Simulation summary

amorphous GeSb2Te4 by r2SCAN+rVV10 (remark: a learned potential made the glass) -> electronic dielectric constant 20.3, static dielectric constant 48.1
melt-quenched amorphous Al0.68Si0.32O0.99N0.45 by r2SCAN+rVV10 (remark: a learned potential made the glass) -> electronic dielectric constant 3.16, static dielectric constant 8.70